Simulation summary

According to HSE06 + spin-orbit coupling, HgGeSe [Pmn21] has a carrier concentration n = p in the undoped material at 300 K of 4.1e+15 cm⁻³, a carrier concentration n = p in the undoped material at 600 K of 8.1e+17 cm⁻³ and a carrier concentration n = p in the undoped material at 900 K of 6.1e+18 cm⁻³.